First-principles data

According to r2SCAN meta-GGA, a self-trapped hole (STH) in SrLa2O4 (space group Fd-3m, no. 227) has an E_ST of 0.55 eV.